Within r2SCAN meta-GGA, VRhCoIr [Pmmm] is found to have a unit cell volume (Z = 1) of 50.82 Å³.